Task: estimate the r²SCAN+rVV10 result for trigonal Rb<sub>2</sub>KBi<sub>2</sub>ScS<sub>6</sub> (P-3m1).
Answer: computed energy gap 2.0 eV

Task: estimate the DFT-r2SCAN result for a (100)-oriented surface of tetragonal Mg<sub>4</sub>RhPd (P4/mmm) (terminated by half a plane of Mg<sub>2</sub>Pd over Mg<sub>2</sub>Rh).
Answer: surface energy per unit area 1.4 J/m^2

Q: What does DFT-HSE06 give for the (110) surface of WIr5Al4 (P4/mmm) (6.2 Å film)?
A: The computed energy gap is 0.0 eV.

Q: What does r²SCAN+U+rVV10 give for monoclinic ZnV<sub>2</sub>Cl<sub>6</sub> (C2/m)?
A: The formation energy is -1.5 eV/atom.

Task: estimate the DFT-r2SCAN result for C15b CaMgNi<sub>4</sub>.
Answer: calcium electric field gradient (V<sub>zz</sub>) 0.00 ×10²¹ V/m², magnesium electric field gradient (V<sub>zz</sub>) 0.00 ×10²¹ V/m², nickel electric field gradient (V<sub>zz</sub>) -1.49 ×10²¹ V/m², nickel electric field gradient (EFG) asymmetry parameter 0.00, absolute value of the nuclear quadrupole coupling constant of nickel 5.83 MHz and highest pure quadrupole resonance frequency of nickel 2.92 MHz

Task: estimate the r²SCAN+rVV10 shifted to the HSE06 gap result for C13H15IO4 (P1).
Answer: long-wavelength index of refraction 1.73, electronic dielectric constant 2.99, refractive index at a wavelength of 589 nm 1.76, Δn (long-wavelength limit) 0.121, birefringence Δn at 589 nm 0.134 and Abbe number V<sub>d</sub> 34

Task: estimate the DFT-r2SCAN result for orthorhombic TaW<sub>3</sub> (Immm).
Answer: orbital-resolved DOS at E<sub>F</sub> for Ta 5d (eV⁻¹ per Ta atom) 0.27 and orbital-resolved DOS at E<sub>F</sub> for W 5d (eV⁻¹ per W atom) 0.26

Task: estimate the DFT-HSE06 result for K3NaHf2S6 (C2/m).
Answer: computed energy gap 3.2 eV

Q: What does HSEsol give for cubic Cs<sub>6</sub>CaSn<sub>8</sub> (Pa-3)?
A: The computed E<sub>g</sub>^dir is 2.11 eV, the computed band gap including spin-orbit coupling is 2.05 eV, the calculated density is 3.82 g/cm^3 and the formation energy with respect to competing phases is 43 meV atom⁻¹.

Q: What does HSE06 + SOC give for hole carriers in laurionite-type strontium hydroxide iodide?
A: The highest power factor normalised by the relaxation time at 300 K is 21 ×10¹⁰ W/(m K² s), the highest power factor normalised by the relaxation time at 600 K is 32 ×10¹⁰ W/(m K² s) and the highest power factor normalised by the relaxation time at 900 K is 42 ×10¹⁰ W/(m K² s).

Q: What does DFT-r2SCAN give for tetragonal Y<sub>2</sub>Au<sub>4</sub>AlSi<sub>3</sub> (P-4m2)?
A: The g(E<sub>F</sub>) is 0.23 per eV per atom.

Q: What does DFT-r2SCAN give for tetragonal Hf<sub>3</sub>Si (I4/mmm)?
A: The g(E<sub>F</sub>) is 0.51 per eV per atom.

Task: estimate the DFT-r2SCAN result for YSc5Ga2N8 (Cm).
Answer: lattice parameter a 13.93 Å, cell length b 3.188 Å and c lattice constant 10.56 Å

Q: What does r²SCAN+rVV10 give for Pm-3m LaB6(111) on P63/m Ba4Ta2O9(0001) (remark: this method failed a lab check: work of separation)?
A: The interfacial work of separation is 0.79 J/m^2.

Q: What does DFT-r2SCAN give for Sr2Cu4AgAs3 (P-4m2)?
A: The ε<sub>2</sub>^inter(3 eV) is 14 and the ε<sub>2</sub>^inter(5 eV) is 7.3.

Q: What does r²SCAN+rVV10 give for Ba5BiAt5 (C2/m)?
A: The resistivity × MFP, worst axis is 56.1 ×10⁻¹⁶ Ω m².

Task: estimate the SCAN+rVV10 result for Sr2PdO4 (Cmmm).
Answer: atomic volume 17 Å^3/atom

Q: What does DFT-PBEsol give for a neutral missing platinum atom in tetragonal Fe<sub>3</sub>PtNi<sub>4</sub> (I4/mmm) (32-atom supercell, referenced to the pure elements)?
A: The formation enthalpy is 2.5 eV.

Task: estimate the rVV10 result for monoclinic PdNb<sub>2</sub>S<sub>4</sub>Se<sub>2</sub> (C2/m) (uniaxial [010] strain of +1%).
Answer: lowest zone-centre optic mode frequency (negative when imaginary) 72.67 cm^-1

Task: estimate the DFT-r2SCAN result for rhombohedral Ca<sub>2</sub>Y<sub>2</sub>Pt<sub>3</sub> (R-3m).
Answer: absorptive part ε<sub>2</sub> of the interband dielectric function averaged from 800 to 2500 nm 33

Task: estimate the rVV10 result for As3PO4F4 (P1).
Answer: highest Γ-point phonon frequency of the simulation cell 812.6 cm^-1 and excess enthalpy over a mechanical mixture of Cc AsOF and Cc POF -1.431 meV atom⁻¹

Task: estimate the DFT-r2SCAN result for La3In4Al2 (C2/m).
Answer: aluminum electric field gradient (V<sub>zz</sub>) 1.59 ×10²¹ V/m², aluminum electric field gradient (EFG) asymmetry parameter 0.00, absolute value of the nuclear quadrupole coupling constant of aluminum 5.62 MHz and highest pure quadrupole resonance frequency of aluminum 1.69 MHz

Task: estimate the DFT-r2SCAN result for cubic Sr<sub>2</sub>AgZn (Fm-3m).
Answer: orbital-resolved DOS at E<sub>F</sub> for Sr 4d (eV⁻¹ per Sr atom) 1.00, orbital-resolved DOS at E<sub>F</sub> for Ag 4d (eV⁻¹ per Ag atom) 0.047 and orbital-resolved DOS at E<sub>F</sub> for Zn 3d (eV⁻¹ per Zn atom) 0.006

Task: estimate the r²SCAN with HSE06 band edges result for Nd vacancy in NaNdTiO4 (P4/nmm) (remark: The perfect crystal gains by a distortion that a defect or a carrier set off in another calculation, so it is probably unstable at 0 K, and these numbers are for the undistorted form).
Answer: non-4f unpaired-electron count for net charge +3 0.00, non-4f unpaired-electron count for net charge +2 1, non-4f unpaired-electron count for net charge +1 0.00, non-4f unpaired-electron count for net charge 0 1, non-4f unpaired-electron count for net charge -1 0.00 and non-4f unpaired-electron count for net charge -3 0.00

Task: estimate the DFT-r2SCAN result for monoclinic CuWO<sub>3</sub>F<sub>2</sub> (P2<sub>1</sub>/m) (evaluated at temperature T = 300 K).
Answer: median group velocity of heat-carrying phonons along the direction of highest thermal conductivity 2.2 km s⁻¹ and median phonon lifetime (heat-carrying modes, κ<sub>max</sub> direction) 4.2 ps

Q: What does DFT-r2SCAN give for a (110)-oriented surface of C15b ZrNi<sub>5</sub> (terminated by half a plane of Ni over ZrNi<sub>3</sub>)?
A: The out-of-plane displacement of outer nickel atoms (positive away from the slab centre) is -0.13 Å.

Q: What does DFT-r2SCAN give for the (10-1) surface of Ag3PO4 (C2/c) (ending in half a plane of Ag over O)?
A: The isotropic part of the surface stress tensor (positive for tension) is 0.1 N/m.

Q: What does r²SCAN + SOC give for Ba2Zn3As2O2 (I4/mmm) (remark: The undoped crystal's own electrons and holes change the coefficient by 10 μV/K or more up to 10¹⁸ per cm³ at 600 K and up to 10¹⁹ at 900 K, and the second set's often at heavier doping and lower temperature too. Those values, of which some even have their sign reversed, hang on the gap, and on giving electrons and holes the same relaxation time. r2SCAN usually makes a gap too narrow. HSE06 gives these bands a gap of 0.96 eV)?
A: The undoped conductivity σ along lattice vector a divided by scattering time τ at 300 K is 4.7e-05 ×10¹⁸ per Ω m s, the undoped conductivity σ along lattice vector a divided by scattering time τ at 600 K is 0.031 ×10¹⁸ per Ω m s, the undoped conductivity σ along lattice vector a divided by scattering time τ at 900 K is 0.36 ×10¹⁸ per Ω m s, the σ<sub>c</sub>/τ (undoped, 300 K) is 6.6e-06 ×10¹⁸ per Ω m s, the σ<sub>c</sub>/τ (undoped, 600 K) is 0.0049 ×10¹⁸ per Ω m s and the σ<sub>c</sub>/τ (undoped, 900 K) is 0.059 ×10¹⁸ per Ω m s.

Q: What does DFT-PBEsol give for orthorhombic CsRbLi<sub>2</sub>Zn<sub>2</sub>O<sub>4</sub> (C222) (uniaxial [001] strain of -2%)?
A: The lowest zone-centre optic mode frequency (negative when imaginary) is 45.45 cm^-1, the mean electronic dielectric constant ε<sub>∞</sub> is 3.767 and the directionally averaged long-wavelength refractive index is 1.941.

Q: What does HSE06+BSE give for monoclinic Sr<sub>2</sub>BiSbO<sub>4</sub>BrCl (Pm) (at a pressure of 4 GPa)?
A: The binding energy of the lowest zero-momentum exciton is 0.698 eV, the spectral position of the lowest-energy bright exciton is 4.101 eV and the 589 nm refractive index with excitonic contributions included is 2.183.

Q: What does HSE06+D3 give for trigonal hafnium tungstate (HfW<sub>2</sub>O<sub>8</sub>) (P-3m1) ((0001)-plane biaxial strain: -0.8%)?
A: The lowest zone-centre optic mode frequency (negative when imaginary) is 38.88 cm^-1.

Q: What does HSE06+D3(BJ) give for ZrPtS3Te (P3m1)?
A: The computed energy gap is 0.3 eV.